Task: estimate the r2SCAN meta-GGA result for ScPd<sub>8</sub>Cu<sub>2</sub> [C2/m].
Answer: width of hyperbolic range 0.00 eV and mean interband ε2 from 800 to 2500 nm 47

Task: estimate the r2SCAN meta-GGA result for Pd<sub>3</sub>AuSb<sub>6</sub>Te<sub>2</sub> [R-3].
Answer: bulk modulus 88 GPa